DFT results

Formula  Symmetry  Method  Stiffness matrix element C11 [GPa]  Stiffness matrix element C12 [GPa]  Stiffness matrix element C13 [GPa]  Stiffness matrix element C33 [GPa]  Stiffness matrix element C44 [GPa]  Stiffness matrix element C14 [GPa]
rhombohedral SnPd6Sr2P  R-3m  r2SCAN meta-GGA  128  65.5  80.1  107  24.3  -15.2